With r2SCAN, we obtain for GaSi3Y3 (space group Cmcm, #63) a net moment of 0.00 μB/formula unit.
With r²SCAN+rVV10, we obtain for Te4V5 (space group C2/m, #12) a net moment of 2.83 μB/formula unit.
With HSE12s, we obtain for Br4CsO2PuRb (space group Cm, #8) (remark: another spin order may be lower) a net moment of 2.00 μB/formula unit.
With r2SCAN, we obtain for Pu3Se8Y5 (space group R-3m, #166) (remark: the magnetic order is undecided) a net moment of 17.57 μB/formula unit.